Simulation summary

(110) Si surface [Ia3̄, #206], H-passivated thin film, t = 4.7 Å by GGA-PBEsol -> centre-to-centre vertical distance between the film's highest and lowest atoms other than hydrogen 4.577 Å, shortest distance between non-H atoms 2.320 Å